formula; space group; case; method; remark; result
CrPaTe4; C2/m; -; r²SCAN+rVV10; -; CBM effective mass 13.00 m₀
Pd5CuAu6; Cmmm, no. 65; -; r2SCAN; -; "absorption cross section per particle volume (C_abs/V) for a small sphere immersed in water, 400 to 700 nm 21 μm²/μm³; absorption cross section per particle volume (C_abs/V) for a small sphere immersed in water, 700 to 1350 nm 4.3 μm²/μm³"
K3Tm3US8; R-3m, no. 166; -; r²SCAN+rVV10 shifted to the HSE06 gap; 4f levels left out; "direct absorption onset at α = 1 μm⁻¹ 2.82 eV; computed absorption onset energy minus bandgap 0.07 eV; direct absorption onset at α = 10 μm⁻¹ 4.69 eV; 589 nm absorption coefficient due to k-conserving transitions 0.00 per μm; ideal PCE at 0.5 μm absorber thickness (direct transitions only) 4.2 %"
Sr2MoO5; C2/m, no. 12; -; r2SCAN; -; "Vzz(Mo) -6.17 ×10²¹ V/m²; Mo quadrupolar asymmetry parameter ηQ 0.00; Mo quadrupolar coupling constant CQ (absolute value) 3.28 MHz; highest NQR transition frequency for Mo 0.985 MHz"
MnPd3Sb; P4/mmm, no. 123; -; r2SCAN; -; "average Bader volume per Mn atom 11.1 Å^3; average Bader volume per Pd atom 17.5 Å^3; average Bader volume per Sb atom 19.5 Å^3"
BaSr3Bi2O; I4mm; -; r²SCAN+rVV10; -; "pressure derivative of the band gap -50.6 meV/GPa; computed bandgap volume deformation potential αV 1.91 eV; computed slope of the minimum direct gap vs. ln(V/V0) 1.91 eV; bulk modulus (K) 37.7 GPa"
RhIrZn4Si2; P-6m2, no. 187; -; r2SCAN; -; "average partial charge on rhodium by Bader partitioning -1.44 e; average partial charge on iridium by Bader partitioning -2.24 e; average partial charge on zinc by Bader partitioning 0.43 e; average partial charge on silicon by Bader partitioning 0.98 e"
Zn2InSbO6; R3, no. 146; -; r2SCAN; -; "electron–LO-phonon coupling constant αe 1.23; Eb (electron polaron) 76 meV; electron effective mass including polaronic renormalisation 0.29 m₀; dimensionless Fröhlich hole–phonon coupling constant 5.52; average LO phonon energy 61 meV"
Mg2Ge3O8; C2/m; interstitial Mg, in the growth that favours it most; r²SCAN with HSE06 band edges; further charges may be stable; formation energy (EF = Eg/2) 1.54 eV
alpha-iron disilicide; -; -2% strain applied along the [001] axis; vdW-DF3-opt1; -; softest optical mode frequency at q = 0 (negative if unstable) 225.6 1/cm
Co2Ni3Pt3Al4; Pc, no. 7; superlattice with a 2 + 2 repeat; EAM (force field); doubtful: it relaxed to a cell whose proportions differ from the given one's by over 8%; "Hill shear modulus 45.17 GPa; VRH-averaged elastic modulus E 123.3 GPa; Poisson's ratio (Hill) 0.365; polycrystalline longitudinal elastic wave velocity vl 4.564 km/s; polycrystalline shear wave velocity 2.106 km/s; θD^el 297.3 K"
Sr5Ga2As; I4/mcm; -; r2SCAN; -; "site-resolved magnetic moment (Ga) 0.07 μB; site-resolved magnetic moment (As) 0.06 μB"